## WSTe/PtSTe bilayer
r2SCAN+rVV10 with HSE06 band edges results
remark: this method failed a lab check: barrier for holes
hole barrier from the lower sheet into the upper: -0.264 eV

## WTeS/PtSeS bilayer
r2SCAN+rVV10 with HSE06 band edges results
remark: this method failed a lab check: barrier for holes
hole barrier from the lower sheet into the upper: -0.675 eV

## WSeTe/InSe bilayer
r2SCAN+rVV10 with HSE06 band edges results
remark: this method failed a lab check: barrier for holes
hole barrier from the lower sheet into the upper: -1.73 eV

## In2Se3-tet on GaS
r2SCAN+rVV10 with HSE06 band edges results
remark: this method failed a lab check: barrier for holes
hole barrier from the lower sheet into the upper: -1.33 eV

## PtTe₂/GaS bilayer
r2SCAN+rVV10 with HSE06 band edges results
remark: this method failed a lab check: barrier for holes
hole barrier from the lower sheet into the upper: -2.295 eV

## WSeTe/PdS₂ bilayer
r2SCAN+rVV10 with HSE06 band edges results
remark: this method failed a lab check: barrier for holes
hole barrier from the lower sheet into the upper: -1.477 eV

## ZrSSe/phosphorene bilayer
r2SCAN+rVV10 with HSE06 band edges results
remark: this method failed a lab check: barrier for holes
hole barrier from the lower sheet into the upper: 0.859 eV